## orthorhombic CdSiAsP [I2$_{1}$2$_{1}$2$_{1}$]
HSE06 results
electronic contribution to the dielectric constant: 9.73
refractive index: 3.12
birefringence Δn: 0.037
below-gap reflectance: 0.265
electronic polarizability volume: 16.0 Å³ per formula unit

## trigonal barium zirconium titanium oxide (Ba$_{3}$ZrTi$_{2}$O$_{9}$) [P$\bar{3}$m1]
r2SCAN results
remark: has imaginary modes
electronic contribution to the dielectric constant: 5.41
refractive index: 2.33
birefringence Δn: 0.005
below-gap reflectance: 0.159
electronic polarizability volume: 28.6 Å³ per formula unit
maximum polar-mode LO frequency ω$_{LO}$: 743 cm⁻¹

## orthorhombic tin monoxide (SnO) [Pbcm]
r2SCAN and r2SCAN+rVV10 results
remark: has imaginary modes
electronic contribution to the dielectric constant: 6.81
refractive index: 2.61
birefringence Δn: 0.178
below-gap reflectance: 0.199
electronic polarizability volume: 5.58 Å³ per formula unit
maximum polar-mode LO frequency ω$_{LO}$: 584 cm⁻¹
measured: SnO (P4/nmm): refractive index = 2.78 (at 589 nm)

## rhombohedral calcium iron rhodium oxide (Ca$_{3}$FeRhO$_{6}$) [R$\bar{3}$c]
HSE06 results
electronic contribution to the dielectric constant: 4.58
refractive index: 2.14
birefringence Δn: 0.376
below-gap reflectance: 0.132
electronic polarizability volume: 16.9 Å³ per formula unit

## Cu3 Ho1 O8 Pb2 Sr2 [No. 123]
r2SCAN and PBEsol+U results
remark: has imaginary modes
electronic contribution to the dielectric constant: 7.25
refractive index: 2.69
birefringence Δn: 0.278
below-gap reflectance: 0.210
electronic polarizability volume: 36.6 Å³ per formula unit
maximum polar-mode LO frequency ω$_{LO}$: 675 cm⁻¹

## Sr(OH)Cl·4H2O [P-1]
HSE06 results
electronic contribution to the dielectric constant: 2.37
refractive index: 1.54
birefringence Δn: 0.028
below-gap reflectance: 0.045
electronic polarizability volume: 11.6 Å³ per formula unit

## tetragonal barium manganese vanadium oxide (BaMn$_{2}$V$_{2}$O$_{8}$) [I4$_{1}$/acd]
HSE06 results
electronic contribution to the dielectric constant: 4.19
refractive index: 2.05
birefringence Δn: 0.034
below-gap reflectance: 0.118
electronic polarizability volume: 21.2 Å³ per formula unit

## orthorhombic silver rhodium fluoride (Ag$_{2}$RhF$_{5}$) [Cmcm]
HSE06 results
electronic contribution to the dielectric constant: 2.82
refractive index: 1.68
birefringence Δn: 0.032
below-gap reflectance: 0.064
electronic polarizability volume: 11.5 Å³ per formula unit

## monoclinic CaScAlSiO$_{6}$ [C2]
HSE06 results
electronic contribution to the dielectric constant: 3.04
refractive index: 1.74
birefringence Δn: 0.020
below-gap reflectance: 0.074
electronic polarizability volume: 11.3 Å³ per formula unit

## trigonal SNGS (Sr$_{3}$Ga$_{3}$NbSi$_{2}$O$_{14}$) [P321]
HSE06 results
electronic contribution to the dielectric constant: 3.17
refractive index: 1.78
birefringence Δn: 0.064
below-gap reflectance: 0.079
electronic polarizability volume: 30.4 Å³ per formula unit

## layered perovskite strontium pyroniobate [Cmc2$_{1}$], at the r2SCAN+D4 geometry
r2SCAN results
electronic contribution to the dielectric constant: 4.37

## monoclinic magnesium tantalum vanadium oxide (Mg$_{2}$Ta$_{2}$VO$_{8}$) [C2/c]
HSE06 results
electronic contribution to the dielectric constant: 4.06
refractive index: 2.01
birefringence Δn: 0.066
below-gap reflectance: 0.113
electronic polarizability volume: 17.6 Å³ per formula unit